Simulation summary

| compound | symmetry | system | functional | remark | result |
|---|---|---|---|---|---|
| orthorhombic GdSI | Pmmn | at 600 K | r2SCAN+rVV10 | - | phonon thermal conductivity 0.84 W/(m K); κ_L (isotopically pure) 0.85 W/(m K); lattice thermal conductivity at a grain size of 100 nm 0.77 W/(m K); lattice contribution to the thermal diffusivity 0.72 mm²/s; ρc_v 1.17 MJ/(m³ K); specific-heat-weighted anharmonic phonon linewidth in percent of frequency 5.9 |
| PbZrO3 | Pbam | Tl on Pb's site, site 4h at 0.19 0.12 0.5, in the growth that favours it most | r2SCAN with HSE06 band edges | - | ΔH_f (E_F = E_VBM + E_g/2) -0.25 eV |
| monoclinic Ac2FeSnO6 | P21/c | 119Sn Mössbauer spectrum | r²SCAN | - | tin isomer shift referenced to SnO2 or CaSnO3 0.22 mm/s; quadrupole splitting ΔE_Q of Sn -0.24 mm/s; EFG tensor eigenvalue V_zz for Sn 2.82 ×10²¹ V/m²; asymmetry parameter of the electric field gradient at Sn 0.50 |
| cubic Sr2ZrFeO6 | Fm-3m | - | GGA-PBEsol | doubtful; without LO-TO splitting | highest Γ-point phonon frequency 816 1/cm |